glassy Pd₈₀Si₂₀ (at.%) / r2SCAN (remark: a learned potential made the glass; this method failed its lab check) / total thermal conductivity (T = 100 K): 3.08 W/m-K / total thermal conductivity (T = 150 K): 4.44 W/m-K / total thermal conductivity (T = 200 K): 5.79 W/m-K / total thermal conductivity (T = 250 K): 7.17 W/m-K / total thermal conductivity (T = 400 K): 11.4 W/m-K / total thermal conductivity (T = 500 K): 14.1 W/m-K